Computed values

C15H13ClN2O2S (P-1, no. 2) / r2SCAN+rVV10 / occupation n_2p per N atom: 3.5 / occupied N 2p band centre relative to the VBM: -6.38 eV / occupation n_3p per S atom: 4.4 / occupied S 3p band centre relative to the VBM: -1.57 eV / occupation n_3p per Cl atom: 5.0 / occupied Cl 3p band centre relative to the VBM: -3.55 eV
LuNbO4 (P2/c, no. 13) / HSEsol+SOC / calculated bandgap energy: 4.92 eV
Y4Co (Fdd2, no. 43) / DFT-r2SCAN / magnetization: 0.066 T / DOS spin polarization at E_F: 44 %
Hf6CO (P-31c, no. 163) / DFT-r2SCAN / bare conduction-electron plasma energy E_p: 1.79 eV / unscreened plasma energy (minimum over polarisation directions): 1.56 eV / lowest plasmon energy ħω_pl: 16.99 eV / α_s (opaque sample): 48 % / luminous transmittance of a 10 nm thick film: 25 % / hyperbolic bandwidth: 0.00 eV